{"compound": "NiRbO6I", "space_group": "P312, #149", "method": "PET-OMAD-S (machine-learned potential)", "remark": "without LO-TO splitting", "maximum zone-center phonon frequency (no LO-TO splitting) [cm⁻¹]": 662}
{"compound": "Bi2NdO4I", "space_group": "P4/mmm, #123", "system": "Co replacing Nd", "method": "r²SCAN with HSE06 band edges", "remark": "further charges may be stable; 4f levels left out", "(0/+) thermodynamic transition level above the valence band edge [eV]": 0.53, "(0/+) thermodynamic transition level below the conduction band edge [eV]": 1.52, "(-/0) thermodynamic transition level above the valence band edge [eV]": 0.78, "(-/0) thermodynamic transition level below the conduction band edge [eV]": 1.26}
{"compound": "CoP3 skutterudite", "system": "interstitial Be atom", "method": "r²SCAN", "remark": "with the framework broken", "binding energy (BE) of one additional Be atom [eV]": -1.18}
{"compound": "N2O", "space_group": "Pnma, #62", "method": "LDA", "lowest zone-centre optic mode frequency (negative when imaginary) [cm⁻¹]": 40.79}
{"compound": "NiFeHf6", "space_group": "I4/mmm, #139", "method": "PET-OMat-S (machine-learned potential)", "lowest zone-centre optic mode frequency (negative when imaginary) [cm⁻¹]": 77.66}
{"compound": "Ba2ScAsO6", "space_group": "Fm-3m", "method": "PBEsol", "Hill shear modulus [GPa]": 104.1, "aggregate Young's modulus Y (VRH) [GPa]": 256.6, "C11 [GPa]": 279.4, "C12 [GPa]": 100.3, "C44 [GPa]": 115.1}
{"compound": "YK2O6I", "space_group": "Fm-3m, #225", "system": "+1% isotropic strain within the (001) plane", "method": "HSE06", "lowest zone-centre optic mode frequency (negative when imaginary) [cm⁻¹]": 112.5}
{"compound": "Cr2AuHS4", "space_group": "P-6m2, #187", "method": "r²SCAN", "theoretical band-gap energy [eV]": 1.51}
{"compound": "C7H5ON", "space_group": "P-1, #2", "method": "r²SCAN+rVV10", "Vzz at the O nucleus [×10²¹ V/m²]": 14.8, "O quadrupolar asymmetry parameter ηQ": 0.62, "absolute value of eQV_zz/h at the oxygen nucleus [MHz]": 9.19, "highest nuclear quadrupole resonance frequency of oxygen [MHz]": 2.59, "Vzz at the N nucleus [×10²¹ V/m²]": -6.89, "N quadrupolar asymmetry parameter ηQ": 0.21}
{"compound": "U2PaLiS4", "space_group": "P2/m, #10", "method": "r²SCAN", "formation energy per atom [eV/atom]": -1.74}
{"compound": "Y2C2Te", "space_group": "C2/c", "method": "r²SCAN", "bandgap calculated with spin–orbit coupling (SOC) [eV]": 0.00}
{"compound": "SnZnMgSe4", "space_group": "I-4, #82", "method": "r²SCAN+rVV10", "upper limit of the phonon spectrum [cm⁻¹]": 316, "highest zone-centre LO frequency [cm⁻¹]": 316, "average phonon frequency [cm⁻¹]": 158, "θD (from mean phonon frequency) [K]": 302, "max. phononic bandgap width [cm⁻¹]": 16, "vibrational energy at 0 K [meV atom⁻¹]": 29.3}
{"compound": "P63/mmc Ti2AlC(0001) on Pm-3m SrZrO3(110)", "method": "r²SCAN+rVV10", "minimum distance across the interface d_min [Å]": 2.02, "interface dipole (ID) [eV]": 2.43}
{"compound": "P21212 Pd7Se4(100) on P63mc GaN(11-20)", "method": "r²SCAN+rVV10", "minimum distance across the interface d_min [Å]": 2.11}
{"compound": "Al6WNb", "space_group": "P4/mmm, #123", "method": "r²SCAN", "Nb 4d PDOS per atom integrated over occupied states": 4.8, "mean energy of the filled niobium 4d states measured from the Fermi level [eV]": -2.81, "W 5d PDOS per atom integrated over occupied states": 5.5, "mean energy of the filled tungsten 5d states measured from the Fermi level [eV]": -3.07, "Al 3p PDOS per atom integrated over occupied states": 2.1, "mean energy of the filled aluminum 3p states measured from the Fermi level [eV]": -4.72}
{"compound": "Hf2TiBi2", "space_group": "Cmc21", "method": "r²SCAN", "Bader volume averaged over Hf sites [Å³]": 18.8, "Bader volume averaged over Ti sites [Å³]": 14.5, "Bader volume averaged over Bi sites [Å³]": 30.6}